{"compound": "rock-salt LaS", "space_group": "Fm-3m", "system": "+1% biaxial strain in the (001) plane", "method": "r²SCAN", "resistivity–mean free path product in the basal plane [10⁻¹⁶ Ω m²]": 11.68, "ρλ along the c-axis [10⁻¹⁶ Ω m²]": 11.04, "strain energy [meV atom⁻¹]": 3.479, "mean in-plane normal stress in the tension-positive convention [GPa]": 2.092}
{"compound": "Pd", "space_group": "Fm-3m", "system": "+0.75% biaxial strain in the (001) plane", "method": "GGA-PBEsol", "resistivity–mean free path product in the basal plane [10⁻¹⁶ Ω m²]": 4.011, "ρλ along the c-axis [10⁻¹⁶ Ω m²]": 4.001, "strain energy [meV atom⁻¹]": 0.836, "mean in-plane normal stress in the tension-positive convention [GPa]": 1.117}